Ba(AsF3)(AsF6)2 (space group P212121) | DFT (r2SCAN) | Bader partial charge averaged over Ba sites 1.82 e | Bader partial charge averaged over As sites 2.88 e | Bader partial charge averaged over F sites -0.70 e
Cs2SiTe2S (space group C2/m) | r2SCAN+rVV10 | Bader partial charge averaged over Cs sites 0.79 e | Bader partial charge averaged over Si sites 1.69 e | Bader partial charge averaged over Te sites -0.93 e | Bader partial charge averaged over S sites -1.42 e
Ta4MoCr (space group P4/mmm) | DFT (r2SCAN) | Bader partial charge averaged over Ta sites 0.22 e | Bader partial charge averaged over Mo sites -0.61 e | Bader partial charge averaged over Cr sites -0.27 e
Ta3Mo2Pd (space group P4/mmm) | DFT (r2SCAN) | Bader partial charge averaged over Ta sites 0.78 e | Bader partial charge averaged over Mo sites -0.57 e | Bader partial charge averaged over Pd sites -1.19 e
CH3O7PrS (space group P4_3) | r2SCAN+rVV10 | Bader partial charge averaged over Pr sites 2.40 e | Bader partial charge averaged over H sites 0.46 e | Bader partial charge averaged over C sites 1.69 e | Bader partial charge averaged over S sites 4.11 e | Bader partial charge averaged over O sites -1.37 e
TaPdTe2 (space group P2_1/c) | r2SCAN+rVV10 | Bader partial charge averaged over Pd sites -0.54 e | Bader partial charge averaged over Ta sites 1.27 e | Bader partial charge averaged over Te sites -0.37 e
CaLa4Co2 (space group P-1) | DFT (r2SCAN) | Bader partial charge averaged over Ca sites 0.57 e | Bader partial charge averaged over La sites 0.50 e | Bader partial charge averaged over Co sites -1.28 e
V2Ni (space group Fmmm) | DFT (r2SCAN) | Bader partial charge averaged over V sites 0.39 e | Bader partial charge averaged over Ni sites -0.78 e